We ran r2SCAN on Ra2PoO4 (I4/mmm) and found that its cell volume V (Z = 2) is 275.2 Å³.
We ran r2SCAN+U on baddeleyite-type HfO2 and found that its unit cell volume (12 atoms) is 138.5 Å³ and its volume per atom is 11.54 Å³.
When Co2AgAl (P-6m2) is calculated with LDA, the unit-cell volume (4 atoms) is 49.40 Å³.
When Li5YO4 (C2/m) is calculated with r2SCAN, the conventional cell volume (Z = 2) is 221.7 Å³.
When V9Re4 (R-3m) is calculated with r2SCAN, the volume of the unit cell (hexagonal axes, Z = 3) is 529.0 Å³.
When Cs2BH4 (P21/m) is calculated with r2SCAN+rVV10, the cell volume (14 atoms) is 410.5 Å³ and the volume per atom is 29.32 Å³.
We ran PET-OMat-S (machine-learned potential) on InGa2As3 (P3m1) and found that its cell volume is 309.2 Å³ and its number of atoms in the cell is 12.
We ran MACE-MPA-0 (machine-learned potential) on Mn2ZnAl (P4/mmm) and found that its unit cell volume is 53.45 Å³ and its number of formula units Z is 1.